DFT results

compound	symmetry	system	functional	Debye characteristic temperature from elastic data [K]
Fe3Sn	Pm-3m, no. 221	-	DFT (PBEsol)	391.6
HgRb4P2	R-3m, no. 166	-	DFT (PBEsol)	141.2
Ba2PI	R3m, no. 160	-	DFT (PBEsol)	170.1
MgBe3Se4	P63mc	-	PET-OMat-S+D3(BJ) (machine-learned potential)	353.7
BiBaLi	P63/mmc, no. 194	-	DFT (PBEsol)	200.8
GdAgOS	P4/nmm	-	r2SCAN meta-GGA	290.3
TaNb11	Cmmm, no. 65	-	r2SCAN meta-GGA	235.4
Cs2PdTeSe	Pmc21	-	r2SCAN meta-GGA	117.4
YRa2PO6	Fm-3m, no. 225	-	r2SCAN meta-GGA	460.3
InSrBa2	P4/mmm, no. 123	-	DFT (PBEsol)	137.0
PdSi2	C2/m, no. 12	-	DFT (PBEsol)	415.1
FrCrSe2	R-3m	-	r2SCAN meta-GGA	229.9
PbSr2S3	P-3m1, no. 164	-	DFT (PBEsol)	283.6
Zr2HfN3	P21/m, no. 11	-	DFT (PBEsol)	602.0
PdRuHf2P2	P-4m2, no. 115	-	DFT (PBEsol)	297.7
Zn3FeZr2	P63/mmc, no. 194	-	DFT (PBEsol)	374.9
Nb5VN3	Cm, no. 8	-	DFT (PBEsol)	583.1
Zn2CsI5	C2, no. 5	-	DFT (PBEsol)	92.13
Heusler GaCo2Fe	-	at 6 GPa	r2SCAN meta-GGA	533.3
PtHfO4	Cmmm, no. 65	started as Cmmm	SevenNet-0+D3(BJ) (machine-learned potential)	377.4
PbTiMg2	P4/mmm, no. 123	on the lattice of Mg2TiHg	DFT (PBEsol)	353.7
RhVTi2	P4/mmm, no. 123	-	DFT (PBEsol)	434.0
WLi2OF5	Cm, no. 8	-	DFT (PBEsol)	387.9
SnSr4Si2GeO12	P1, no. 1	-	rigid-ion Morse (force field)	272.6
ZnHg3Te4	Pm, no. 6	-	Stillinger-Weber (force field)	151.6
AuTlRb2H6	Fm-3m, no. 225	-	r2SCAN meta-GGA	238.9
CaPdAs2	Cmcm	-	DFT (PBEsol)	238.8
SrAgO2	P4/mmm	-	BEEF-vdW	356.6
In2PSb	I-42d, no. 122	-	DFT (PBEsol)	234.3
AlCr	P4/nmm, no. 129	-	HSE06 hybrid DFT	698.2
InSr	R-3m, no. 166	started as R-3m	DFT (PBEsol)	175.5
Sc2CuIn	P4/mmm	-	SG4	338.0